Computed values

Within HSE12, B2 RhAl is found to have a unit cell volume of 26.02 Å³ and a number of formula units Z of 1.
Within HSEsol, monoclinic Ba3In2P4 in #15 is found to have a unit cell volume of 1054 Å³ and a number of formula units Z of 4.
triclinic Mo3WO12 in #1 was studied in HSE, where its unit cell volume equals 220.0 Å³, its number of formula units Z equals 1 and its volume per atom equals 13.75 Å³.
monoclinic SrFeScO4 in #11 was studied in r2SCAN+U+rVV10, where its unit cell volume equals 190.8 Å³ and its number of formula units Z equals 2.
Within PBE+U, monoclinic CsNi2P6O18 in #12 is found to have a unit cell volume (Z = 2) of 795.4 Å³.
Within r²SCAN, orthorhombic BaCuSe2 in #64 is found to have a unit cell volume of 788.2 Å³ and a number of atoms in the cell of 32.
Within BLYP, rhombohedral TlGaF6 in #148 is found to have a unit cell volume (hexagonal axes) of 350.6 Å³ and a number of atoms in the cell of 24.
tetragonal HfZrTi2O8 in #115 was studied in r²SCAN, where its unit cell volume equals 153.3 Å³ and its number of formula units Z equals 1.
orthorhombic V3InN in #63 was studied in GGA-PBEsol, where its unit cell volume (Z = 4) equals 262.5 Å³.
Within rVV10, chalcopyrite ZnSnP2 in #122 is found to have a unit cell volume of 376.3 Å³ and a number of formula units Z of 4.
hexagonal TiO2 in #180 was studied in HSE, where its unit cell volume (Z = 3) equals 175.7 Å³.
MgFeAg2 in Cmcm was studied in r²SCAN, where its unit cell volume equals 1048 Å³ and its number of atoms in the cell equals 64.
tetragonal Zr2Nb3C2N3 in #107 was studied in GGA-PBE, where its unit cell volume (Z = 2) equals 231.9 Å³ and its volume per atom equals 11.60 Å³.
cubic Laves phase LaRh2 was studied in LAK, where its unit cell volume (24 atoms) equals 476.2 Å³ and its volume per atom equals 19.84 Å³.
RbGeCl3 in R3c was studied in r²SCAN, where its unit cell volume (hexagonal axes, Z = 6) equals 937.2 Å³ and its volume per atom equals 31.24 Å³.
monoclinic Sc2TaBC in #5 was studied in HSE, where its unit cell volume (Z = 4) equals 307.4 Å³ and its volume per atom equals 15.37 Å³.
Within r²SCAN, monoclinic YSiF7 in #4 is found to have a unit cell volume (18 atoms) of 222.3 Å³.
hexagonal Ni2SeS in #187 was studied in MACE-MPA-0 (machine-learned potential), where its unit cell volume (4 atoms) equals 57.99 Å³.
Within r²SCAN, rhombohedral YAl3C3 in #160 is found to have a unit cell volume (hexagonal axes, 21 atoms) of 264.2 Å³.
tetragonal BiFeO3 was studied in rev-vdW-DF2 (remark: not the ground state), where its unit cell volume (Z = 1) equals 66.82 Å³.
Within r²SCAN, tetragonal Ba5Pd4S in #115 is found to have a unit cell volume (Z = 1) of 316.5 Å³ and a volume per atom of 31.65 Å³.
Within GGA-PBEsol, trigonal Mg3Zn3S4Te2 in #156 is found to have a unit cell volume (Z = 1) of 285.5 Å³ and a volume per atom of 23.79 Å³.
BaCa2P2 in P-3m1 was studied in PET-OMat-S+D3(BJ) (machine-learned potential), where its unit cell volume (5 atoms) equals 149.9 Å³.
trigonal Ta2NbGaB4 in #156 was studied in r²SCAN, where its unit cell volume equals 89.36 Å³ and its number of formula units Z equals 1.
Within GGA-PBE, NbC2 in P6/mmm is found to have a unit cell volume of 27.59 Å³ and a number of atoms in the cell of 3.
tetragonal Sc2TiPd in #123 was studied in r²SCAN, where its unit cell volume (4 atoms) equals 76.97 Å³.
Within r2SCAN+rVV10, Ag16HgGa8Al7Te32 in I-4 is found to have a unit cell volume (Z = 2) of 3890 Å³ and a volume per atom of 30.39 Å³.
AgCuHgGeTe4 in I-4 was studied in DFT-LDA, where its unit cell volume (16 atoms) equals 466.6 Å³.
Within GGA-PBE, PrYH6 in P4/mmm is found to have a unit cell volume (8 atoms) of 73.27 Å³.
orthorhombic Cd4S3Se in #38 was studied in MACE-MPA-0 (machine-learned potential), where its unit cell volume (16 atoms) equals 435.7 Å³.
Within DFT-LDA, triclinic Hg3Sb2BrCl in #1 is found to have a unit cell volume of 217.6 Å³ and a number of formula units Z of 1.
Within SevenNet-l3i5+D3(BJ) (machine-learned potential), orthorhombic CO2 in #60 is found to have a unit cell volume of 172.5 Å³, a number of formula units Z of 4 and a volume per atom of 14.38 Å³.